r2SCAN+rVV10 gives the 119Sn Mössbauer spectrum of TlSnBrF2 [P21/m] an isomer shift against CaSnO3 or SnO2 (Sn) of 3.57 mm/s, a quadrupole splitting (Sn) of 2.10 mm/s, a field gradient Vzz (Sn) of -25.1 ×10²¹ V/m² and a field gradient's asymmetry (Sn) of 0.21.
r2SCAN gives Sn-119 Moessbauer spectrometry of Sc8CoSn2 [Immm, orthorhombic] an isomer shift against CaSnO3 or SnO2 (Sn) of 1.55 mm/s, a quadrupole splitting (Sn) of 0.40 mm/s, a field gradient Vzz (Sn) of -4.83 ×10²¹ V/m² and a field gradient's asymmetry (Sn) of 0.03.